Calculated properties

## IrSbS [No. 31]
r²SCAN results
total magnetic moment per formula unit: 0.00 μB